Crystal	Symmetry	Theory	Effective hole mass parallel to a [m_0]	c-axis hole mass m_h,c [m_0]
RbLi6(BO3)2F	Pnma	r2SCAN meta-GGA	1.6	3.9